When He at an interstitial site in hafnium germanide Hf3Ge2 in P4/mbm is calculated with r2SCAN, the binding energy of one added He atom is -2.43 eV, the volume that one added He atom takes up is 3.5 Å³ and the change of the cell's net moment with one He atom added is 0.00 μB.